Simulation summary

Within LDA, trigonal Cd3S2Te in P-3m1, no. 164 is found to have a conventional cell volume (6 atoms) of 130.7 Å³.
SrAu2SiSSe3 in P1 was studied in r2SCAN, where its conventional cell volume (Z = 1) equals 211.1 Å³.
Within r2SCAN, hexagonal Mg3PtGa3Ge2 in P-62m, no. 189 is found to have a conventional cell volume of 158.4 Å³ and a number of formula units Z of 1.
tetragonal Ba2CaZn2 in I4/mmm, no. 139 was studied in r2SCAN, where its conventional cell volume (10 atoms) equals 351.4 Å³.